Simulation summary

orthorhombic Hf4PdCu [No. 65] by r2SCAN meta-GGA → unit-cell volume 226.3 Å³, number of atoms in the cell 12, volume per atom 18.86 Å³
rhombohedral ScGaO3 [No. 161] by DFT (PBE) → conventional cell volume (hexagonal axes) 330.6 Å³, number of atoms in the cell 30
cubic La2Si2O7 (lanthanum disilicate) [No. 227] by r²SCAN+rVV10 → cell volume V (88 atoms) 992.4 Å³
orthorhombic NiFe2TiO6 [No. 74] by r²SCAN+U → unit cell volume 874.4 Å³, number of atoms in the cell 80
Sr2AlGeP [P21/m] by DFT (PBEsol) → cell volume 262.2 Å³, number of atoms in the cell 10, volume per atom 26.22 Å³
monoclinic LaIn2BiTe4 [No. 10] by r2SCAN meta-GGA → conventional cell volume 287.1 Å³, number of formula units Z 1
hexagonal ReRu9 [No. 187] by DFT-LDA → unit cell volume 132.1 Å³, number of atoms in the cell 10, volume per atom 13.21 Å³
B7NAs6 [R3] by r²SCAN+D3(BJ)-ATM → unit cell volume (hexagonal axes, 42 atoms) 513.8 Å³, volume per atom 12.23 Å³
arsenopyrite-type iridium pernitride by HSE06 hybrid DFT → unit cell volume 107.7 Å³, number of atoms in the cell 12, volume per atom 8.979 Å³
orthorhombic Nb2VAu [No. 40] by SevenNet-0 (machine-learned potential) → unit-cell volume 275.2 Å³, number of formula units Z 4
TiIrSi2 [Pmc21] by DFT (PBEsol) → unit cell volume 111.7 Å³, number of formula units Z 2, volume per atom 13.97 Å³
rhombohedral In4BP3Sb2 [No. 160] by PET-OMat-S (machine-learned potential) → volume of the conventional unit cell (hexagonal axes) 811.5 Å³, number of atoms in the cell 30
MnTa3Se6 [P6322] by r²SCAN+rVV10 → unit cell volume (Z = 2) 409.6 Å³
CuAu-ordered InGaP2 [P-4m2] by DFT (PBE) → unit cell volume 94.01 Å³, number of formula units Z 1
monoclinic CaYO2(O2) [No. 8] by r²SCAN+rVV10 → unit cell volume (12 atoms) 164.5 Å³
NbTe4 [P4/mcc] by r2SCAN meta-GGA → unit cell volume (10 atoms) 302.2 Å³, volume per atom 30.22 Å³